With r2SCAN, we obtain for In5N2AsSb2 (Cm, monoclinic) a calculated electronic band gap of 0.00 eV.

With r2SCAN, we obtain for Pd3Cu2In (Cmmm) an E_form of -0.33 eV/atom.

Calculations on interstitial C in Pd5Ge2 (C2/c) with r2SCAN yield a binding energy of an extra carbon atom to the host lattice of -2.22 eV, a relaxation volume of one C interstitial of 8.2 Å3 and a ΔM_tot of the cell on adding one C atom of 0.00 μB.

With r²SCAN+U, we obtain for Sr2FeGe2O7 (P21212) a net magnetic moment μ of 0.00 μB per atom.

With r2SCAN, we obtain for the barium niobium fluoride BaNbF6 (P-1, triclinic) a nearest-neighbour bond length d(Nb–F) of 1.93 Å and a nearest-neighbour bond length d(Ba–F) of 2.78 Å.

With r2SCAN, we obtain for Y2SiS (I4_1/amd, tetragonal) an E_form of -1.62 eV/atom.

With r2SCAN, we obtain for the titanium vanadium carbide Ti2V2C3 (C2/m, monoclinic) an elastic stiffness C46 of -12.8 GPa.

With r2SCAN, we obtain for TiCo7 intermetallic (P-6m2, hexagonal) (biaxially strained by -1.5% in the (0001) plane) (remark: doubtful) a V/N of 10.9 Å3/atom.